Compound  Symmetry  Theory  Result
B4 Sc1 W2  No. 71  PET-OMAD-S (machine-learned potential)  unit cell volume (Z = 2) 138.1 Å³
CdHg2Zn3Te6  Pmm2  PBEsol  cell volume (Z = 1) 372.9 Å³; volume per atom 31.08 Å³
BC8 Si  -  PET-OMat-S (machine-learned potential)  volume of the conventional unit cell 294.7 Å³; number of atoms in the cell 16; volume per atom 18.42 Å³
C10H10Fe  P21/c  HSE06+D3  volume of the conventional unit cell (42 atoms) 386.3 Å³
Al3 Co1 Ti2  No. 166  MS-PBEl  unit cell volume (hexagonal axes) 266.0 Å³; number of formula units Z 3
Mo1 Ta1 Te4  No. 187  rVV10  cell volume 165.5 Å³; number of atoms in the cell 6
Fe1 O6 Sb1 Sr2  No. 11  r²SCAN+U  volume of the conventional unit cell 250.8 Å³; number of atoms in the cell 20; volume per atom 12.54 Å³
Au1 Ga1 In2  No. 160  r2SCAN  volume of the unit cell (hexagonal axes, 12 atoms) 280.9 Å³
Cu2 La1 Mg2  No. 139  HSE03  unit cell volume (Z = 2) 216.2 Å³
Fe1 H7 Mn1 Na1  No. 160  PBE  cell volume (hexagonal axes) 282.0 Å³; number of atoms in the cell 30
Al8As7Sb  R3  MACE-MPA-0+D3(BJ) (machine-learned potential)  volume of the unit cell (hexagonal axes, 48 atoms) 1036 Å³
Pt1 Si1 W1  No. 216  r2SCAN  volume of the unit cell 205.3 Å³; number of atoms in the cell 12; volume per atom 17.11 Å³
Cl2 Hf2 S1  No. 166  r²SCAN+rVV10  unit cell volume (hexagonal axes, Z = 3) 290.7 Å³
Pt2 Si1  No. 189  AM05  volume of the unit cell (Z = 3) 128.7 Å³
Ag1 Au1  No. 166  LDA  cell volume (hexagonal axes, 6 atoms) 98.26 Å³
F4 Ge1  No. 139  r²SCAN+rVV10  conventional cell volume 111.3 Å³; number of formula units Z 2
Ge1 Re1 Zr1  No. 189  r2SCAN  cell volume V 150.1 Å³; number of formula units Z 3; volume per atom 16.68 Å³
Al1 La1 Pt2 Si1  No. 129  r2SCAN  unit cell volume 188.6 Å³; number of formula units Z 2; volume per atom 18.86 Å³
Hg1 Pb3 S2 Te2  No. 156  r2SCAN  unit cell volume (8 atoms) 296.8 Å³
MgO  F-43m  SevenNet-0 (machine-learned potential)  cell volume V (Z = 4) 98.53 Å³
ZrWMo2S8  P-6m2  r²SCAN+D3(BJ)  unit cell volume (12 atoms) 226.7 Å³; volume per atom 18.89 Å³
F6 Sr1 Te1  No. 12  PBEsol  unit cell volume (16 atoms) 361.2 Å³
O5 Sn1 W1  No. 107  LDA  volume of the conventional unit cell (14 atoms) 259.2 Å³
C1 Si1 Sn1  No. 156  PBE  unit cell volume 107.0 Å³; number of formula units Z 2; volume per atom 17.83 Å³
WMoS3Se  Cm  PBE+D3(BJ)  cell volume V 214.8 Å³; number of formula units Z 2
Ba1 Ni4 Si4 Sr3  No. 107  PET-OMAD-S (machine-learned potential)  unit cell volume 548.4 Å³; number of formula units Z 2
Co1 Mn1  No. 51  r2SCAN  cell volume V (Z = 2) 40.24 Å³; volume per atom 10.06 Å³
Na4Bi2O5  P-3m1  r2SCAN  conventional cell volume (Z = 1) 186.1 Å³
ZrTaAlC  P-6m2  r2SCAN  cell volume V (8 atoms) 125.0 Å³
Ru4Co4Au  I4/mmm  MACE-MPA-0 (machine-learned potential)  conventional cell volume 237.4 Å³; number of atoms in the cell 18
Ti3AlC  Pm-3m  PBEsol  volume of the unit cell 70.95 Å³; number of formula units Z 1; volume per atom 14.19 Å³
Cs2 O3 Te1  No. 147  r2SCAN  volume of the unit cell 319.6 Å³; number of formula units Z 2